According to r²SCAN, the point defect Sn_Sb (6-fold site) in CaV₃Sb₄ (Fmmm, orthorhombic) (1/16 substitution) has an average DOS within approximately ±0.4 eV of the Fermi level of 0.713 states/eV per atom. According to r²SCAN+U+rVV10, TlSrTiCl₆ (Cc, monoclinic) has an absolute local spin moment on Ti including SOC of 0.83 Bohr magnetons and a total ms (with SOC) of 1.00 μB per formula unit. According to r²SCAN+rVV10, Rb₂MgNp₂Se₆ (C2/m, monoclinic) has a number of 4p electrons per rubidium atom in filled states of 6.0, a band center ε_4p − E_VBM of occupied Rb states of -10.48 eV, a number of 6d electrons per neptunium atom in filled states of 2.3, a number of 5f electrons per neptunium atom in filled states of 3.9, a band center ε_5f − E_VBM of occupied Np states of -0.58 eV and a number of 4p electrons per selenium atom in filled states of 4.7. At the PBEsol level, Zn3Ga2Si3N8 (Cmm2) shows a calculated largest gap near EF of 0.408 eV and a calculated gap between the highest occupied and lowest unoccupied levels of 0.408 eV. At the r²SCAN level, a neutral Mg vacancy in Ca4MgAu (F-43m) (Mg-rich) shows an unrelaxed defect formation energy of 1.06 eV. According to r²SCAN+rVV10, GeSiTe glass (atomic ratio Ge:Si:Te = 24:36:40) (remark: a learned potential made the glass; this method failed its lab check; its conductivities tend to be low) has a thermal conductivity (Allen-Feldman, 600 K) of 0.166 W m⁻¹ K⁻¹. At the r²SCAN with HSE06 band edges level, Eu on In's site in In6WO12 (R-3) shows a transition level ε(+1/0) measured from the VBM of 1.11 eV, a transition level ε(+1/0) measured down from the CBM of 2.59 eV and a transition level ε(0/-1) measured from the VBM of 3.54 eV. At the r²SCAN level, Sr2GeO4 (I4/mmm) (+1.5% biaxial strain in the (001) plane) shows a strain component in the direction normal to (001) of -0.975 %.